Simulation summary

GaLiGe2Si5As2 (P3m1) / r2SCAN+rVV10 / net magnetic moment 0.00 μB/formula unit
L21 SnNiCu2 / revPBE / net magnetic moment 0.00 μB/formula unit
AlNi2Co (P4/mmm) / MS-B86bl / net magnetic moment 2.06 μB/formula unit
SnO (Pbcm) / DFT-PBE / net magnetic moment 0.00 μB/formula unit
AgZr2Si (P4/n) / DFT-r2SCAN (remark: the magnetic order is undecided) / net magnetic moment 0.2 μB/formula unit
V2Mn4BeB2 (I4/mcm) / DFT-r2SCAN / net magnetic moment 0.00 μB/formula unit
CrTa2C3 (P-3m1) / LDA (VWN) (remark: another spin order may be lower) / net magnetic moment 1.46 μB/formula unit
HfNi2Si2 (I4/mmm) / DFT-PBEsol / net magnetic moment 0.00 μB/formula unit
Pd2SrGe2 (I4/mmm) / DFT-r2SCAN / net magnetic moment 0.00 μB/formula unit
Co5Y3Ca2C5 (P4_2/mmc) / DFT-r2SCAN / net magnetic moment 0.00 μB/formula unit
MoZn3N4 (Pmn2_1) / DFT-r2SCAN / net magnetic moment 0.00 μB/formula unit
TiInPbBr6 (P1) / r2SCAN+U+rVV10 / net magnetic moment 1.00 μB/formula unit
AlBeRe2Si2 (P4mm) / DFT-r2SCAN (remark: the magnetic order is undecided) / net magnetic moment 0.49 μB/formula unit
Rh2O3(II)-type Al2O3 / r2SCAN+rVV10 / net magnetic moment 0.00 μB/formula unit
Co2CaB2 (Fddd) / DFT-PBE / net magnetic moment 0.00 μB/formula unit
Ru2WMg (Fm-3m) / DFT-r2SCAN / net magnetic moment 0.00 μB/formula unit
Rb4BiAlI10O30 (C2) / r2SCANh / net magnetic moment 0.00 μB/formula unit
BaLi2S2 (P-3m1) / r2SCAN+rVV10 / net magnetic moment 0.00 μB/formula unit
LiCu3ZnSi2S7 (Cc) / DFT-r2SCAN / net magnetic moment 0.00 μB/formula unit
Nb4O5 (I4/m) / DFT-r2SCAN / net magnetic moment 0.00 μB/formula unit
Cr3RbO8 (P-3m1) / DFT-r2SCAN / net magnetic moment 0.00 μB/formula unit
PdGe (P4/nmm) / DFT-PBEsol / net magnetic moment 0.00 μB/formula unit
NbBaRbO4 (Pnma) / DFT-r2SCAN / net magnetic moment 0.00 μB/formula unit
Zn4Ti3Zr (P4/mmm) / DFT-r2SCAN / net magnetic moment 0.00 μB/formula unit